- Nb$_{2}$V$_{3}$Fe (P6$_{3}$/mmc): r²SCAN unit cell volume 175.6 Å³, number of atoms in the cell 12